DFT results

## Ni3AuSn2Sb in Cm, +3% biaxial strain in the (001) plane
AM05 results
electronic density of states near the Fermi level (within about 0.2 eV): 0.485 states/eV per atom

## Y4RuCu2In in R-3m
r2SCAN results
optical reflectivity R at 450 nm: 41 %
optical reflectivity R at 550 nm: 46 %
optical reflectivity R at 633 nm: 46 %
optical reflectivity R at 650 nm: 46 %

## LaCuGe3 in I4mm
BEEF-vdW results
E_f: -0.4 eV/atom

## LiTaO2 in P63/mmc, O vacancy, in the growth that favours it most
r²SCAN with HSE06 band edges results
formation energy (charge 0, Fermi level at VBM): 1.30 eV
formation energy (charge -1, Fermi level at VBM): 3.28 eV
formation energy (charge -2, Fermi level at VBM): 5.74 eV